compound & space group & theory & result \\
\hline
MnCo3Li2O8 & #166 & r2SCAN+U & cell volume V (hexagonal axes, 42 atoms) 385.1 Å³; volume per atom 9.170 Å³ \\
Zr2NbCN2 & I4/mmm & r2SCAN & cell volume V (12 atoms) 142.2 Å³ \\
AlScO3 & #12 & LDA & cell volume V (Z = 4) 201.9 Å³; volume per atom 10.09 Å³ \\
Rh5NbSc4 & #123 & r2SCAN & cell volume V (10 atoms) 163.8 Å³ \\
In2GaAs2Sb & P3m1 & PET-OMat-S (machine-learned potential) & cell volume V (Z = 1) 180.1 Å³ \\
FeGa & P4/mmm & r2SCAN & cell volume V 25.76 Å³; number of atoms in the cell 2 \\
Tl2LiAsS4 & #70 & r2SCAN+rVV10 & cell volume V (64 atoms) 1659 Å³; volume per atom 25.92 Å³ \\
ZrSnI6 & #148 & PBEsol & cell volume V (hexagonal axes) 926.4 Å³; number of formula units Z 3; volume per atom 38.60 Å³ \\
Ge2Si5C & Cm & PBEsol & cell volume V 300.6 Å³; number of atoms in the cell 16 \\
IrCsTe2 & #194 & r2SCAN & cell volume V 247.5 Å³; number of formula units Z 2 \\
Pt3Ti5 & #115 & PBEsol & cell volume V (Z = 1) 122.0 Å³; volume per atom 15.25 Å³ \\
Ga4PAs2Sb & Pmm2 & GFN1-xTB (tight binding) & cell volume V 197.9 Å³; number of formula units Z 1 \\
ScTaN2 & R-3m & r2SCAN & cell volume V (hexagonal axes, Z = 3) 129.8 Å³ \\
Zn4SSe2Te & #160 & r2SCAN & cell volume V (hexagonal axes) 559.6 Å³; number of formula units Z 3 \\
Zn4CdS4Te & I4/m & SevenNet-l3i5 (machine-learned potential) & cell volume V 384.1 Å³; number of formula units Z 2 \\
NaCl-type SnAs & - & LDA & cell volume V (Z = 4) 186.5 Å³ \\